Compound	Symmetry	Functional	Reflectance (450 nm) [%]	Reflectance (550 nm) [%]	Reflectance (633 nm) [%]	Reflectance (650 nm) [%]
Fe3Ni	I4/mmm	r2SCAN	55	58	59	60
YCo2B2	I4/mmm	r2SCAN	39	46	51	51